Computed values

1. Pd5ZnBi (P4/mmm, No. 123): HSE06 density of states within about 0.2 eV of the Fermi energy 0.289 states/eV per atom
2. ScAuZnAl, (110) film, about 9 Å thick, with Hg for the outermost Zn: HISS+SOC density of states within about 0.2 eV of the Fermi energy 0.292 states/eV per atom
3. NiPtGe2 (P21/m, No. 11): PBEsol density of states within about 0.2 eV of the Fermi energy 0.233 states/eV per atom
4. HfPtNiAl (F-43m, No. 216): HSE06 density of states within about 0.2 eV of the Fermi energy 0.459 states/eV per atom, avg. Fermi velocity vF 5.433 10⁵ m/s
5. Sr2Ag4Si3 (I-4m2, No. 119): LAK (remark: doubtful) density of states within about 0.2 eV of the Fermi energy 0.284 states/eV per atom
6. MoRh2Cu (I4/mmm, No. 139), (100) surface, 5.8 Å film: r2SCAN density of states within about 0.2 eV of the Fermi energy 1.109 states/eV per atom
7. TiNi3Zn2 (P4/mmm, No. 123): PBEsol density of states within about 0.2 eV of the Fermi energy 0.674 states/eV per atom, direction-averaged ωp 4.575 eV, free-carrier plasma energy in the ab plane 4.371 eV, c-axis Drude plasma frequency 4.957 eV, orientation-averaged ρλ product 9.925 10⁻¹⁶ Ω m², (ρλ)_ab 9.356 10⁻¹⁶ Ω m²
8. CeBiTe (P4/nmm, No. 129), -3% biaxial strain in the (100) plane: r2SCAN (remark: doubtful: the cells may be in different spin or electronic states, so their differences needn't come from the stated change) density of states within about 0.2 eV of the Fermi energy 1.783 states/eV per atom, spin polarization ratio near the Fermi energy 87.46 %, max. atomic spin moment ms 0.820 Bohr magnetons